r²SCAN predicts that Al2Sn2O7 (C2/c) has a conventional cell volume of 568.6 Å³ and a number of atoms in the cell of 44. r²SCAN predicts that V2CrGa (Ama2) has a conventional cell volume of 222.7 Å³, a number of formula units Z of 4 and a volume per atom of 13.92 Å³. MACE-MPA-0 (machine-learned potential) gives Ba2TiPbO6 (Fm-3m) a conventional cell volume of 585.1 Å³ and a number of formula units Z of 4. LDA gives CoAu5 (P4/mmm) a conventional cell volume of 94.83 Å³ and a number of atoms in the cell of 6. r²SCAN+D4 gives BC20BrF14 (P-1) a conventional cell volume of 918.7 Å³ and a number of atoms in the cell of 72. vdW-DF2 gives PdCo8 (I4/mmm) a conventional cell volume (Z = 2) of 220.9 Å³. GGA-PBEsol gives ordered Sr2Zn0.5Cd0.5PAs (Pm) a conventional cell volume of 278.6 Å³ and a number of atoms in the cell of 10. PBE+D3(BJ) gives TaVSe5 (Pm) a conventional cell volume (Z = 1) of 178.0 Å³. r²SCAN gives Zr2NbGe2 (P4/mbm) a conventional cell volume of 185.0 Å³ and a number of formula units Z of 2. GGA-PBE predicts that zinc-blende CdTe (F-43m) has a conventional cell volume of 289.9 Å³ and a number of atoms in the cell of 8. HSE gives ZrTiClF5 (I4mm) (remark: not the ground state) a conventional cell volume (Z = 2) of 310.2 Å³. GGA-PBE predicts that CdCuZnTe3 (Imm2) has a conventional cell volume (12 atoms) of 367.3 Å³ and a volume per atom of 30.61 Å³. SCAN+rVV10 predicts that ZrSnPtS4Se2 (Cm) has a conventional cell volume (18 atoms) of 420.7 Å³. r²SCAN predicts that Bi8NiSi7O28 (P1) has a conventional cell volume of 600.2 Å³ and a number of formula units Z of 1. PBE+U predicts that Gd5Sb2O10Br (C2/m) has a conventional cell volume of 589.7 Å³ and a number of atoms in the cell of 36. r²SCAN gives MnAs3 (Im-3) a conventional cell volume of 662.4 Å³ and a number of atoms in the cell of 32. r²SCAN predicts that Ga8C (Fmm2) has a conventional cell volume of 3948 Å³ and a number of formula units Z of 24. PET-OMat-S (machine-learned potential) predicts that CoNi2Cu3 (Pm) has a conventional cell volume of 67.44 Å³ and a number of formula units Z of 1. GGA-PBE gives AsPO5 (Cc) a conventional cell volume (28 atoms) of 426.4 Å³. GGA-PBEsol gives Ag7Pb (Fm-3m) a conventional cell volume of 572.1 Å³ and a number of atoms in the cell of 32. HSE predicts that Ta2NbN3 (P63/mmc) has a conventional cell volume (12 atoms) of 127.7 Å³. r²SCAN gives CaZrN2 (R-3m) a conventional cell volume (hexagonal axes, Z = 3) of 160.0 Å³. GGA-PBEsol predicts that ordered Mg0.25Cd0.5Zn0.25S (P-42m) has a conventional cell volume of 181.5 Å³ and a number of atoms in the cell of 8. LDA predicts that SnSi2 (P6/mmm) (remark: doubtful: it relaxed to a cell whose proportions differ from the given one's by over 8%) has a conventional cell volume (Z = 1) of 57.90 Å³. MACE-MPA-0 (machine-learned potential) gives Ca2Ag8BiSb (P-4m2) a conventional cell volume of 264.4 Å³ and a number of atoms in the cell of 12. GGA-PBEsol gives CaVS3 (Cmc21) a conventional cell volume (Z = 4) of 372.2 Å³. r²SCAN+rVV10 predicts that MoNi3As3 (Pnma) has a conventional cell volume of 387.8 Å³ and a number of atoms in the cell of 28. r²SCAN+D3(BJ) gives AlOCl (Pca21) a conventional cell volume (12 atoms) of 221.3 Å³. revPBE gives Ni3Au2CuSn6 (P-3m1) a conventional cell volume (12 atoms) of 238.9 Å³. LDA predicts that Cu2SiSe3 (Imm2) has a conventional cell volume of 238.2 Å³ and a number of formula units Z of 2. GGA-PBE gives VSiB (Cmcm) a conventional cell volume of 121.3 Å³, a number of atoms in the cell of 12 and a volume per atom of 10.11 Å³. SOGGA predicts that CdAlGaSe3Te (P1) has a conventional cell volume of 185.6 Å³ and a number of atoms in the cell of 7.